- MoAu3 (Fm-3m): LDA (remark: not the ground state; doubtful: the cell and its end members may not have kept one structure) ΔH_mix from the Im-3m end members Mo and Au 329.9 meV per atom